Simulation summary

At the r2SCAN level, SrGaC3 (space group P6/mmm, no. 191) shows a ⟨γ⟩_Wulff of 1.03 J/m2, a Wulff area fraction of the main facet family of 50 %, a Wulff shape flatness of 3.18, a crystal elongation from the Wulff construction of 1, an ECS sphericity of 0.77 and a formation energy ΔE_f for a 5 nm crystallite of -0.136 eV/atom. According to r2SCAN, LiYF4 (space group P4/nbm, no. 125) has a ⟨γ⟩_Wulff of 0.64 J/m2, a Wulff shape flatness of 1.3, a crystal elongation from the Wulff construction of 1 and a formation energy ΔE_f for a 5 nm crystallite of -3.987 eV/atom. According to r2SCAN, BaNb2O3(PO4)2 (space group R32, no. 155) has a ⟨γ⟩_Wulff of 0.84 J/m2, a Wulff area fraction of the main facet family of 42 %, a Wulff shape flatness of 1.64, a crystal elongation from the Wulff construction of 1, an ECS sphericity of 0.89 and a formation energy ΔE_f for a 5 nm crystallite of -2.767 eV/atom.